Computed values

P21/m HfTe3(001) on I4/mmm NbPd3(001)
functional: r²SCAN+rVV10
work of separation W_sep: 2.08 J/m²
shortest film–substrate distance: 2.58 Å
work function difference (HfTe₃ minus NbPd₃): 0.157 eV